Computed values

With optB88-vdW, we obtain for CaInCl3 in #63 a unit cell volume (Z = 4) of 565.0 Å³.
Calculations on MoGeSi in #129 with r2SCAN meta-GGA yield a unit cell volume of 85.26 Å³ and a number of atoms in the cell of 6.
With DFT (PBEsol), we obtain for SrGa4 in I4/mmm a unit cell volume of 205.3 Å³ and a number of formula units Z of 2.
With r2SCAN+rVV10, we obtain for TiNb3MoNi in I4/mmm a unit cell volume (24 atoms) of 383.6 Å³.
Calculations on Mg2Ni2Si3 in C2/m with r2SCAN meta-GGA yield a unit cell volume (Z = 2) of 194.3 Å³.
With r2SCAN meta-GGA, we obtain for BaCo2Al9 in #191 a unit cell volume (12 atoms) of 212.4 Å³.
Calculations on Pd7Ge2Sb in #139 with r2SCAN meta-GGA yield a unit cell volume (Z = 2) of 326.0 Å³.
With PET-OMat-S (machine-learned potential), we obtain for NbWTi2O8 in #6 a unit cell volume of 138.4 Å³, a number of formula units Z of 1 and a volume per atom of 11.53 Å³.